Simulation summary

Within PBEsol, a neutral vacant O site (VO) (site 1 of 2) in Ac₂ZnMnO₆ (space group C2/m, #12) (30-atom simulation cell, with respect to the elemental phases) is found to have an energy of formation of 4.32 eV.

Ca2Nb2O7 (space group P21) was studied in r2SCAN (remark: signs depend on the cell's orientation), where its linear EO (Pockels) coefficient r63 equals -0.24 pm/V and its linear EO (Pockels) coefficient r52 equals -0.09 pm/V.

Within OFR2, Ge substituting for Ga (site 4 of 4) in Ga4AlAsSb4 (space group R3m) (8.33% Ge) is found to have a N(E) within ~0.4 eV of EF of 0.142 states/eV per atom.

Within r2SCAN, Ti₅N₇ (space group P4/mmm, #123) is found to have an atomic volume of 10.2 Å3/atom.